Crystal & Symmetry & Theory & Result \\
\hline
orthorhombic NbMnP₂ & Pnma, no. 62 & DFT (r2SCAN) & energy above hull 42 meV/atom; cohesive energy 4.90 eV/atom; states at Fermi level 0.29 per eV per atom; unenhanced Sommerfeld coefficient 2.76 mJ/(mol K²); density 5.94 g/cm³ \\
tetragonal Sr₂AgAu₄Si₃ & P-4m2, no. 115 & DFT (r2SCAN) & energy above hull 50 meV/atom; cohesive energy 3.90 eV/atom; states at Fermi level 0.32 per eV per atom; unenhanced Sommerfeld coefficient 7.6 mJ/(mol K²); density 9.28 g/cm³; formation energy with spin-orbit coupling -0.500 eV/atom \\
Y2PtAu & Fm-3m & DFT (r2SCAN) & energy above hull 71 meV/atom; cohesive energy 5.43 eV/atom; states at Fermi level 0.61 per eV per atom; unenhanced Sommerfeld coefficient 5.80 mJ/(mol K²); density 10.73 g/cm³; formation energy with spin-orbit coupling -1.087 eV/atom \\
NaLiAg2Cl6 & C2/c & r²SCAN+rVV10 & energy above hull 75 meV/atom; cohesive energy 2.82 eV/atom; states at Fermi level 0.14 per eV per atom; unenhanced Sommerfeld coefficient 3.3 mJ/(mol K²); density 3.20 g/cm³ \\